vdW-DF2 predicts that cubic double perovskite lead magnesium tungstate has a unit cell volume of 551.0 Å³ and a number of atoms in the cell of 40. OFR2 predicts that Pd4Ag2Hg (Immm) has a cell volume V of 223.2 Å³ and a number of formula units Z of 2.